FeGa2Al6 (P-62m)
functional: r2SCAN
magnetic moment per formula unit: 0.45 μB

Zr<sub>4</sub>W<sub>3</sub>Os<sub>9</sub> (Pm-3m)
functional: r2SCAN
total magnetic moment: 0.00 μB/formula unit

AgCdAsO<sub>4</sub> (Pnma)
functional: r2SCAN
total magnetic moment per formula unit: 0.00 μB

MgV<sub>2</sub>Mo (Fm-3m)
functional: r2SCAN
total spin moment per formula unit: 0.00 μB

Ni<sub>2</sub>ZrSnS<sub>6</sub> (R3)
functional: r2SCAN
magnetic moment: 0.00 μB/formula unit

CuV<sub>2</sub>O<sub>6</sub> (copper metavanadate) (P-1)
functional: HSE06
remark: the magnetic order is undecided
magnetic moment: 1.00 μB per formula unit

FeCoPdMn (Pmmm)
functional: BLYP
remark: another spin order may be lower
net magnetic moment: 5.55 μB/formula unit

VHfS4 (I-4)
functional: HSE06
remark: another spin order may be lower
total magnetic moment per formula unit: 1.00 μB

tau-boride U<sub>2</sub>Co<sub>21</sub>B<sub>6</sub>
functional: r2SCAN
net magnetic moment: 23.51 μB/formula unit

FePt<sub>4</sub>Zn (P4/mmm)
functional: PBEsol+SOC
remark: another spin order may be lower
net magnetic moment: 3.45 μB per formula unit

Gd<sub>3</sub>Pd<sub>5</sub>Ga (Imma)
functional: PBE+U
remark: another spin order may be lower
total magnetic moment per formula unit: 21.80 μB

FeCoNi<sub>4</sub> (P2<sub>1</sub>/m)
functional: BEEF-vdW
net magnetic moment: 6.74 μB per formula unit